DFT results

At the PET-MAD, harmonic, at constant volume, on a structure that the potential relaxed and DFT didn't level, BiCu(CO3)2 (space group P21) shows a constant-volume heat capacity C_V at 298 K (MLIP, harmonic approximation) of 159 J/(mol K). According to PET-MAD, harmonic, at constant volume, on a structure that the potential relaxed and DFT didn't, Zn2Au2O3 (space group P21/c, No. 14) has a constant-volume heat capacity C_V at 298 K (MLIP, harmonic approximation) of 144.9 J/(mol K). According to a learned potential, harmonic, at constant volume, without any electrons' part, on a structure that the potential relaxed and DFT didn't, ZrCuGeSi (space group P4/nmm, No. 129) has a constant-volume heat capacity C_V at 298 K (MLIP, harmonic approximation) of 91.2 J/(mol K). At the PET-OMat, harmonic, at constant volume, on a structure that the potential relaxed and DFT didn't level, BaRh2SiS6 (space group C2) shows a constant-volume heat capacity C_V at 298 K (MLIP, harmonic approximation) of 220 J/(mol K). According to PET-MAD, harmonic, at constant volume, on a structure that the potential relaxed and DFT didn't, InNbO3 (space group Pca21, No. 29) has a constant-volume heat capacity C_V at 298 K (MLIP, harmonic approximation) of 101.5 J/(mol K). According to PET-MAD, harmonic, at constant volume, on a structure that the potential relaxed and DFT didn't, Ca2La3Ge5 (space group P21/c) has a constant-volume heat capacity C_V at 298 K (MLIP, harmonic approximation) of 241 J/(mol K). At the a learned potential, harmonic, at constant volume, without any electrons' part, on a structure that the potential relaxed and DFT didn't level, MgO (space group Fm-3m) (element: Mg) shows a constant-volume heat capacity C_V at 298 K (MLIP, harmonic approximation) of 36.0 J/(mol K). As measured, MgO (Fm-3m) has a heat capacity of 37.15 J/(mol K) (periclase, 298 K). At the a learned potential, harmonic, at constant volume, without any electrons' part, on a structure that the potential relaxed and DFT didn't level, AuAlSiO4 (space group R3c) shows a constant-volume heat capacity C_V at 298 K (MLIP, harmonic approximation) of 117.6 J/(mol K). At the PET-MAD, harmonic, at constant volume, on a structure that the potential relaxed and DFT didn't level, Sc2Ta3Ir5 (space group P21/m, No. 11) shows a constant-volume heat capacity C_V at 298 K (MLIP, harmonic approximation) of 238 J/(mol K). According to a learned potential, harmonic, at constant volume, without any electrons' part, on a structure that the potential relaxed and DFT didn't, PdSn4 (space group Ccce, No. 68) has a constant-volume heat capacity C_V at 298 K (MLIP, harmonic approximation) of 122.0 J/(mol K). At the a learned potential, harmonic, at constant volume, without any electrons' part, on a structure that the potential relaxed and DFT didn't level, CaNdNiTaO6 (space group Pc, No. 7) shows a constant-volume heat capacity C_V at 298 K (MLIP, harmonic approximation) of 197 J/(mol K). At the PET-MAD, harmonic, at constant volume, on a structure that the potential relaxed and DFT didn't level, Sr3LaWN5 (space group P-1, No. 2) shows a constant-volume heat capacity C_V at 298 K (MLIP, harmonic approximation) of 205 J/(mol K). According to a learned potential, harmonic, at constant volume, on a structure that the potential relaxed and DFT didn't, BeHf6I12 (space group R-3, No. 148) (element: Be) has a constant-volume heat capacity C_V at 298 K (MLIP, harmonic approximation) of 450 J/(mol K). At the PET-OMat, harmonic, at constant volume, on a structure that the potential relaxed and DFT didn't level, SrZnNiO3 (space group Pmc21, No. 26) shows a constant-volume heat capacity C_V at 298 K (MLIP, harmonic approximation) of 128.4 J/(mol K). According to PET-MAD, harmonic, at constant volume, on a structure that the potential relaxed and DFT didn't, Mg3B2N4 (space group Ccce, No. 68) has a constant-volume heat capacity C_V at 298 K (MLIP, harmonic approximation) of 147.6 J/(mol K). According to a learned potential, harmonic, at constant volume, without any electrons' part, on a structure that the potential relaxed and DFT didn't, orthorhombic Ca3AsN has a constant-volume heat capacity C_V at 298 K (MLIP, harmonic approximation) of 111.5 J/(mol K). According to PET-MAD, harmonic, at constant volume, on a structure that the potential relaxed and DFT didn't, BiTi2O6 (space group P-31m, No. 162) has a constant-volume heat capacity C_V at 298 K (MLIP, harmonic approximation) of 171.9 J/(mol K). At the a learned potential, harmonic, at constant volume, without any electrons' part, on a structure that the potential relaxed and DFT didn't level, ScTi2N3 (space group P-3m1, No. 164) shows a constant-volume heat capacity C_V at 298 K (MLIP, harmonic approximation) of 106.8 J/(mol K). At the a learned potential, harmonic, at constant volume, without any electrons' part, on a structure that the potential relaxed and DFT didn't level, CoSnNb2O8 (space group C2/m, No. 12) shows a constant-volume heat capacity C_V at 298 K (MLIP, harmonic approximation) of 223 J/(mol K). At the a learned potential, harmonic, at constant volume, on a structure that the potential relaxed and DFT didn't level, Ta5B3C2 (space group Cmcm) shows a constant-volume heat capacity C_V at 298 K (MLIP, harmonic approximation) of 184 J/(mol K). According to PET-OMat, harmonic, at constant volume, on a structure that the potential relaxed and DFT didn't, Nd2PdPb (space group Pnma) has a constant-volume heat capacity C_V at 298 K (MLIP, harmonic approximation) of 98.0 J/(mol K). According to a learned potential, harmonic, at constant volume, without any electrons' part, on a structure that the potential relaxed and DFT didn't, LiAlSnS4 (space group Imma, No. 74) has a constant-volume heat capacity C_V at 298 K (MLIP, harmonic approximation) of 150.5 J/(mol K). According to PET-MAD, harmonic, at constant volume, on a structure that the potential relaxed and DFT didn't, Mg4BAsSe4 (space group Cmc21, No. 36) has a constant-volume heat capacity C_V at 298 K (MLIP, harmonic approximation) of 224 J/(mol K). According to PET-MAD, harmonic, at constant volume, on a structure that the potential relaxed and DFT didn't, HfO(C2O4) (space group C2/c, No. 15) has a constant-volume heat capacity C_V at 298 K (MLIP, harmonic approximation) of 123.2 J/(mol K). According to PET-OMat, harmonic, at constant volume, on a structure that the potential relaxed and DFT didn't, CaIr2O5 (space group P42/mnm, No. 136) has a constant-volume heat capacity C_V at 298 K (MLIP, harmonic approximation) of 152.0 J/(mol K). At the PET-MAD, harmonic, at constant volume, on a structure that the potential relaxed and DFT didn't level, GaC3N5 (space group Pmmn, No. 59) shows a constant-volume heat capacity C_V at 298 K (MLIP, harmonic approximation) of 108.0 J/(mol K). According to a learned potential, harmonic, at constant volume, without any electrons' part, on a structure that the potential relaxed and DFT didn't, Rh4Ge3As (space group Pm, No. 6) has a constant-volume heat capacity C_V at 298 K (MLIP, harmonic approximation) of 186.4 J/(mol K). According to a learned potential, harmonic, at constant volume, without any electrons' part, on a structure that the potential relaxed and DFT didn't, Gd2InSbO7 (space group Imma, No. 74) has a constant-volume heat capacity C_V at 298 K (MLIP, harmonic approximation) of 213 J/(mol K). According to a learned potential, harmonic, at constant volume, without any electrons' part, on a structure that the potential relaxed and DFT didn't, NaPd3Hg5 (space group P6/mmm) (element: Na) has a constant-volume heat capacity C_V at 298 K (MLIP, harmonic approximation) of 219.6 J/(mol K). At the PET-OMat, harmonic, at constant volume, on a structure that the potential relaxed and DFT didn't level, Cu3ZnO4 (space group P-4m2, No. 115) shows a constant-volume heat capacity C_V at 298 K (MLIP, harmonic approximation) of 164.8 J/(mol K). At the a learned potential, harmonic, at constant volume, without any electrons' part, on a structure that the potential relaxed and DFT didn't level, Sr3LaO4 (space group Pm-3m, No. 221) shows a constant-volume heat capacity C_V at 298 K (MLIP, harmonic approximation) of 178.4 J/(mol K). According to a learned potential, harmonic, at constant volume, without any electrons' part, on a structure that the potential relaxed and DFT didn't, Na2PdH4 (space group I4/mmm, No. 139) has a constant-volume heat capacity C_V at 298 K (MLIP, harmonic approximation) of 101.5 J/(mol K).